Q: What does PET-MAD-S 1.6 (machine-learned potential) give for Hg2 Se5 Zn3 in R3m?
A: The conventional cell volume (hexagonal axes, 30 atoms) is 761.8 Å³.

Q: What does PBEsol give for Al1 Ga1 In2 O6 in R3?
A: The conventional cell volume (hexagonal axes) is 319.4 Å³, the number of formula units Z is 3 and the volume per atom is 10.65 Å³.

Q: What does r2SCAN+rVV10 give for Te6 Tl2 Zn5 in P-4m2?
A: The conventional cell volume (13 atoms) is 381.7 Å³.

Task: estimate the r²SCAN result for Co4 Sc1 Ti1 in F-43m.
Answer: conventional cell volume 297.7 Å³ and number of formula units Z 4

Task: estimate the r²SCAN result for Mo1 Nb3 V1 in C2/m.
Answer: conventional cell volume 335.2 Å³, number of formula units Z 4 and volume per atom 16.76 Å³

Q: What does SevenNet-0 (machine-learned potential) give for Ag2 Cu1 Sn1 in Fm-3m?
A: The conventional cell volume (Z = 4) is 287.2 Å³ and the volume per atom is 17.95 Å³.

Task: estimate the optB88-vdW result for Hf3 O8 Zr1 in C2/m.
Answer: conventional cell volume 306.7 Å³, number of formula units Z 2 and volume per atom 12.78 Å³

Task: estimate the PET-MAD-S 1.6 (machine-learned potential) result for chalcopyrite AgAlS2.
Answer: conventional cell volume 340.4 Å³ and number of formula units Z 4

Task: estimate the r²SCAN result for S1 Zr1 in P4/nmm.
Answer: conventional cell volume 72.02 Å³ and number of atoms in the cell 4

Q: What does r2SCAN+rVV10 give for Nb1 S3 V1 in P-6m2?
A: The conventional cell volume is 168.2 Å³ and the number of atoms in the cell is 10.

Q: What does MS-B86bl give for C2 Hf1 Ta2 in Immm?
A: The conventional cell volume (Z = 2) is 136.2 Å³.

Q: What does PBE give for Cd2 Te3 Zn1 in Imm2?
A: The conventional cell volume (Z = 2) is 406.2 Å³.

Q: What does r²SCAN give for EuMn2P2 in P-3m1?
A: The conventional cell volume (Z = 1) is 99.45 Å³.

Q: What does HSE06 give for Ti2V4O9 in P-3c1?
A: The conventional cell volume (Z = 2) is 306.0 Å³.

Q: What does PET-OMat-S (machine-learned potential) give for Cd1 Pb2 Se3 in Immm?
A: The conventional cell volume (12 atoms) is 335.1 Å³.

Q: What does PBEsol give for Co1 Ge1 Ir1 Mn1 in F-43m?
A: The conventional cell volume (16 atoms) is 203.4 Å³ and the volume per atom is 12.71 Å³.

Q: What does r²SCAN give for Ge1 In1 Te3 in R-3?
A: The conventional cell volume (hexagonal axes, 30 atoms) is 1003 Å³.

Q: What does r2SCAN+rVV10 give for Ni1 Se1 in Cmc2_1?
A: The conventional cell volume (Z = 20) is 643.6 Å³.

Task: estimate the rev-vdW-DF2 result for S4 Sn1 Te1 in P1.
Answer: conventional cell volume (24 atoms) 575.0 Å³

Task: estimate the HSE06 result for Hf1 Rh2 Zn1 in Fm-3m.
Answer: conventional cell volume 242.0 Å³ and number of formula units Z 4

Q: What does HSEsol give for Ge8 Sb15 Se1 Zn8 in C2?
A: The conventional cell volume (64 atoms) is 1767 Å³.

Task: estimate the r2SCAN+rVV10 result for Cd1 Cl6 La1 Rb1 in P-31c.
Answer: conventional cell volume (18 atoms) 592.7 Å³

Task: estimate the PBEsol result for Pd1 Rb2 Se2 in Immm.
Answer: conventional cell volume 286.3 Å³ and number of atoms in the cell 10

Task: estimate the r²SCAN result for Ag3 Al4 Mg2 Pd1 in P1.
Answer: conventional cell volume (10 atoms) 170.2 Å³